First-principles data

- Ca<sub>2</sub>N<sub>2</sub>Sr (C2/m): r2SCAN total spin moment per formula unit 0.00 μB
- Al<sub>2</sub>Sb<sub>2</sub>Te<sub>3</sub>Zn<sub>3</sub> (C2): r2SCAN+rVV10 total spin moment 0.00 μB per formula unit
- CaGeTe<sub>2</sub> (Fd-3m): r2SCAN+rVV10 net magnetic moment 0.00 μB/formula unit
- Cl<sub>9</sub>Cr<sub>2</sub>K<sub>3</sub> (P6<sub>3</sub>/m): r2SCAN+U+rVV10 net moment 0.00 μB/formula unit